{"compound": "Zr2TcIn", "space_group": "P4/mmm", "method": "ab initio molecular dynamics (r2SCAN, at a learned potential's melting point)", "latent heat of melting from ab initio MD [kJ/mol]": 137.2, "volume expansion on melting ΔV/Vs [%]": 6.1, "mean atomic volume of the crystal at the computed melting point from first-principles molecular dynamics [Å³ per atom]": 21.47, "density ρ in the molten state at the predicted melting temperature (ab initio MD) [g/cm3]": 7.21, "liquid-phase diffusion constant ⟨D⟩ averaged over all atoms at the computed melting point, from DFT-MD [10⁻⁵ cm²/s]": 1.5, "electronic DOS at EF of the melt from ab initio molecular dynamics at the calculated melting temperature [per eV and atom]": 0.91}
{"compound": "PrPdBi", "space_group": "F-43m", "method": "ab initio molecular dynamics (r2SCAN, at a learned potential's melting point)", "latent heat of melting from ab initio MD [kJ/mol]": 107.4, "volume expansion on melting ΔV/Vs [%]": 3.9, "mean atomic volume of the crystal at the computed melting point from first-principles molecular dynamics [Å³ per atom]": 28.96, "density ρ in the molten state at the predicted melting temperature (ab initio MD) [g/cm3]": 8.39, "liquid-phase diffusion constant ⟨D⟩ averaged over all atoms at the computed melting point, from DFT-MD [10⁻⁵ cm²/s]": 2.5, "electronic DOS at EF of the melt from ab initio molecular dynamics at the calculated melting temperature [per eV and atom]": 0.52}
{"compound": "ZrSnTe", "space_group": "No. 129", "method": "ab initio molecular dynamics (r2SCAN, at a learned potential's melting point)", "latent heat of melting from ab initio MD [kJ/mol]": 98.4, "volume expansion on melting ΔV/Vs [%]": 18.6, "mean atomic volume of the crystal at the computed melting point from first-principles molecular dynamics [Å³ per atom]": 26.05, "density ρ in the molten state at the predicted melting temperature (ab initio MD) [g/cm3]": 6.05, "liquid-phase diffusion constant ⟨D⟩ averaged over all atoms at the computed melting point, from DFT-MD [10⁻⁵ cm²/s]": 1.0, "electronic DOS at EF of the melt from ab initio molecular dynamics at the calculated melting temperature [per eV and atom]": 0.64}
{"compound": "LaAg2Si2", "space_group": "No. 139", "method": "ab initio molecular dynamics (r2SCAN, at a learned potential's melting point)", "latent heat of melting from ab initio MD [kJ/mol]": 167.5, "volume expansion on melting ΔV/Vs [%]": 10.9, "mean atomic volume of the crystal at the computed melting point from first-principles molecular dynamics [Å³ per atom]": 21.38, "density ρ in the molten state at the predicted melting temperature (ab initio MD) [g/cm3]": 5.75, "liquid-phase diffusion constant ⟨D⟩ averaged over all atoms at the computed melting point, from DFT-MD [10⁻⁵ cm²/s]": 3.7, "electronic DOS at EF of the melt from ab initio molecular dynamics at the calculated melting temperature [per eV and atom]": 0.45}
{"compound": "Ca5Al2Bi6", "space_group": "No. 55", "method": "ab initio molecular dynamics (r2SCAN, at a learned potential's melting point)", "latent heat of melting from ab initio MD [kJ/mol]": 217, "volume expansion on melting ΔV/Vs [%]": 5.2, "mean atomic volume of the crystal at the computed melting point from first-principles molecular dynamics [Å³ per atom]": 33.31, "density ρ in the molten state at the predicted melting temperature (ab initio MD) [g/cm3]": 5.50, "electronic DOS at EF of the melt from ab initio molecular dynamics at the calculated melting temperature [per eV and atom]": 0.28}
{"compound": "In4Sb3", "space_group": "No. 160", "system": "temperature: melting, phases: both", "method": "ab initio molecular dynamics (r2SCAN+rVV10, at a learned potential's melting point)", "latent heat of melting from ab initio MD [kJ/mol]": 97.3, "volume expansion on melting ΔV/Vs [%]": -7.8, "density ρ in the molten state at the predicted melting temperature (ab initio MD) [g/cm3]": 6.43, "liquid-phase diffusion constant ⟨D⟩ averaged over all atoms at the computed melting point, from DFT-MD [10⁻⁵ cm²/s]": 1.3, "electronic DOS at EF of the melt from ab initio molecular dynamics at the calculated melting temperature [per eV and atom]": 0.45, "mean atomic volume of the crystal at the computed melting point from first-principles molecular dynamics [Å³ per atom]": 32.97}
{"compound": "CaIn", "space_group": "No. 221", "method": "ab initio molecular dynamics (r2SCAN, at a learned potential's melting point)", "latent heat of melting from ab initio MD [kJ/mol]": 36.2, "volume expansion on melting ΔV/Vs [%]": 11.6, "mean atomic volume of the crystal at the computed melting point from first-principles molecular dynamics [Å³ per atom]": 30.71, "density ρ in the molten state at the predicted melting temperature (ab initio MD) [g/cm3]": 3.75, "liquid-phase diffusion constant ⟨D⟩ averaged over all atoms at the computed melting point, from DFT-MD [10⁻⁵ cm²/s]": 1.7, "electronic DOS at EF of the melt from ab initio molecular dynamics at the calculated melting temperature [per eV and atom]": 0.62}
{"compound": "Ca13Al14", "space_group": "No. 12", "method": "ab initio molecular dynamics (r2SCAN+rVV10, at a learned potential's melting point)", "latent heat of melting from ab initio MD [kJ/mol]": 410, "volume expansion on melting ΔV/Vs [%]": 7.2, "mean atomic volume of the crystal at the computed melting point from first-principles molecular dynamics [Å³ per atom]": 27.28, "density ρ in the molten state at the predicted melting temperature (ab initio MD) [g/cm3]": 1.89, "electronic DOS at EF of the melt from ab initio molecular dynamics at the calculated melting temperature [per eV and atom]": 0.57}
{"compound": "Tm3CuSi3", "space_group": "No. 12", "method": "ab initio molecular dynamics (r2SCAN, at a learned potential's melting point)", "latent heat of melting from ab initio MD [kJ/mol]": 229.6, "volume expansion on melting ΔV/Vs [%]": 8.4, "mean atomic volume of the crystal at the computed melting point from first-principles molecular dynamics [Å³ per atom]": 20.48, "density ρ in the molten state at the predicted melting temperature (ab initio MD) [g/cm3]": 6.99, "electronic DOS at EF of the melt from ab initio molecular dynamics at the calculated melting temperature [per eV and atom]": 0.52}
{"compound": "Nd3Bi7", "space_group": "Immm", "method": "ab initio molecular dynamics (r2SCAN+rVV10, at a learned potential's melting point)", "latent heat of melting from ab initio MD [kJ/mol]": 182, "volume expansion on melting ΔV/Vs [%]": 4.7, "mean atomic volume of the crystal at the computed melting point from first-principles molecular dynamics [Å³ per atom]": 33.61, "density ρ in the molten state at the predicted melting temperature (ab initio MD) [g/cm3]": 8.95, "liquid-phase diffusion constant ⟨D⟩ averaged over all atoms at the computed melting point, from DFT-MD [10⁻⁵ cm²/s]": 1.1, "electronic DOS at EF of the melt from ab initio molecular dynamics at the calculated melting temperature [per eV and atom]": 0.55}
{"compound": "Ru2VIn", "space_group": "No. 123", "method": "ab initio molecular dynamics (r2SCAN, at a learned potential's melting point)", "latent heat of melting from ab initio MD [kJ/mol]": 146.8, "volume expansion on melting ΔV/Vs [%]": 9.8, "mean atomic volume of the crystal at the computed melting point from first-principles molecular dynamics [Å³ per atom]": 15.83, "density ρ in the molten state at the predicted melting temperature (ab initio MD) [g/cm3]": 8.79, "liquid-phase diffusion constant ⟨D⟩ averaged over all atoms at the computed melting point, from DFT-MD [10⁻⁵ cm²/s]": 1.8, "electronic DOS at EF of the melt from ab initio molecular dynamics at the calculated melting temperature [per eV and atom]": 0.92}
{"compound": "Ti5GaSb3", "space_group": "No. 193", "method": "ab initio molecular dynamics (r2SCAN, at a learned potential's melting point)", "latent heat of melting from ab initio MD [kJ/mol]": 293.4, "volume expansion on melting ΔV/Vs [%]": 12.8, "mean atomic volume of the crystal at the computed melting point from first-principles molecular dynamics [Å³ per atom]": 19.31, "density ρ in the molten state at the predicted melting temperature (ab initio MD) [g/cm3]": 5.71, "liquid-phase diffusion constant ⟨D⟩ averaged over all atoms at the computed melting point, from DFT-MD [10⁻⁵ cm²/s]": 1.7, "electronic DOS at EF of the melt from ab initio molecular dynamics at the calculated melting temperature [per eV and atom]": 1.03}
{"compound": "Tm2In3", "space_group": "No. 83", "method": "ab initio molecular dynamics (r2SCAN, at a learned potential's melting point)", "latent heat of melting from ab initio MD [kJ/mol]": 62.0, "volume expansion on melting ΔV/Vs [%]": 4.3, "mean atomic volume of the crystal at the computed melting point from first-principles molecular dynamics [Å³ per atom]": 26.74, "density ρ in the molten state at the predicted melting temperature (ab initio MD) [g/cm3]": 8.12, "liquid-phase diffusion constant ⟨D⟩ averaged over all atoms at the computed melting point, from DFT-MD [10⁻⁵ cm²/s]": 0.6, "electronic DOS at EF of the melt from ab initio molecular dynamics at the calculated melting temperature [per eV and atom]": 0.62}
{"compound": "SrPd", "space_group": "No. 63", "system": "temperature: melting, phases: both", "method": "ab initio molecular dynamics (r2SCAN, at a learned potential's melting point)", "latent heat of melting from ab initio MD [kJ/mol]": 25.0, "(V_liq − V_sol)/V_sol at the melting point from ab initio MD [%]": 3.5, "density ρ in the molten state at the predicted melting temperature (ab initio MD) [g/cm3]": 5.37, "liquid-phase diffusion constant ⟨D⟩ averaged over all atoms at the computed melting point, from DFT-MD [10⁻⁵ cm²/s]": 0.9, "electronic DOS at EF of the melt from ab initio molecular dynamics at the calculated melting temperature [per eV and atom]": 0.43, "mean atomic volume of the crystal at the computed melting point from first-principles molecular dynamics [Å³ per atom]": 29.00}
{"compound": "BaPtGe", "space_group": "No. 198", "method": "ab initio molecular dynamics (r2SCAN, at a learned potential's melting point)", "latent heat of melting from ab initio MD [kJ/mol]": 104.1, "volume expansion on melting ΔV/Vs [%]": 12.0, "mean atomic volume of the crystal at the computed melting point from first-principles molecular dynamics [Å³ per atom]": 27.70, "density ρ in the molten state at the predicted melting temperature (ab initio MD) [g/cm3]": 7.23, "liquid-phase diffusion constant ⟨D⟩ averaged over all atoms at the computed melting point, from DFT-MD [10⁻⁵ cm²/s]": 1.8, "electronic DOS at EF of the melt from ab initio molecular dynamics at the calculated melting temperature [per eV and atom]": 0.51}
{"compound": "NaIn3", "space_group": "No. 62", "system": "temperature: melting, phases: both", "method": "ab initio molecular dynamics (r2SCAN, at a learned potential's melting point)", "latent heat of melting from ab initio MD [kJ/mol]": 27.2, "volume expansion on melting ΔV/Vs [%]": 2.3, "density ρ in the molten state at the predicted melting temperature (ab initio MD) [g/cm3]": 5.25, "electronic DOS at EF of the melt from ab initio molecular dynamics at the calculated melting temperature [per eV and atom]": 0.40, "mean atomic volume of the crystal at the computed melting point from first-principles molecular dynamics [Å³ per atom]": 28.40}